Computed values

At the rSCAN level, ordered AlP$_{0.2}$As$_{0.4}$Sb$_{0.4}$ (I$\bar{4}$m2) shows a heat of formation of -0.47 eV/atom.
According to r²SCAN, Mg$_6$AgZn (I4/mmm) has a heat of formation of -0.06 eV/atom.
According to PBE0, Ba$_2$BiInSe$_5$ (Cmc2$_1$) has a heat of formation of -1.39 eV/atom.
At the r²SCAN+U level, Li$_3$Cu$_2$FeO$_6$ (C2/m) shows a heat of formation of -1.53 eV/atom.
At the TM level, rhombohedral BiAlO$_3$ (R3c) shows a heat of formation of -2.27 eV/atom.
According to GGA-PBEsol, Sr2GeO4 (Ama2) has a heat of formation of -2.57 eV/atom.
At the r²SCAN level, Fe$_3$Ni$_{20}$B$_6$ (Fm$\bar{3}$m) shows a heat of formation of -0.23 eV/atom.
According to r²SCAN, ErRu3O9 (P-3m1) has a heat of formation of -1.58 eV/atom.
At the DFT-LDA level, SrGe2S3 (P-3m1) shows a heat of formation of -0.94 eV/atom.
At the r²SCAN level, DyLi$_2$Pb (Fm$\bar{3}$m) shows a heat of formation of -0.45 eV/atom.
At the r²SCAN level, FeNi$_2$PdPt (P2$_1$/m) shows a heat of formation of -0.10 eV/atom.
At the r²SCAN level, IrPtCu$_2$Al$_4$ (P3m1) shows a heat of formation of -0.66 eV/atom.
At the r²SCAN level, BaZrPb2O6 (P4mm) shows a heat of formation of -2.32 eV/atom.
According to r²SCAN, Pt$_5$ZnP (P4/mmm) has a heat of formation of -0.47 eV/atom.
At the r²SCAN level, LaAl4C3N (C2/m) shows a heat of formation of -0.61 eV/atom.
According to r²SCAN, RbLiZnO$_2$ (I$\bar{4}$m2) has a heat of formation of -1.68 eV/atom.
At the r²SCAN level, PdCrTe4 (P2/m) shows a heat of formation of -0.35 eV/atom.
According to optPBE-vdW, Zr$_6$MnPb$_2$ (P$\bar{6}$2m) has a heat of formation of -0.20 eV/atom.
According to r²SCAN, Ti$_9$Ni$_2$Ru$_{18}$B$_8$ (P4/mbm) has a heat of formation of -0.57 eV/atom.
At the r²SCAN level, Cs2Rb6KF (P1) shows a heat of formation of -0.53 eV/atom.
At the r²SCAN level, FeIrB (Fdd2) shows a heat of formation of -0.20 eV/atom.
According to r²SCAN+rVV10, C11H24N2O4 (P1) has a heat of formation of -0.40 eV/atom.
At the AM05 level, ScHfCu4 (P4/mmm) shows a heat of formation of -0.19 eV/atom.
At the r²SCAN level, BaMgPd (P4/nmm) shows a heat of formation of -0.49 eV/atom.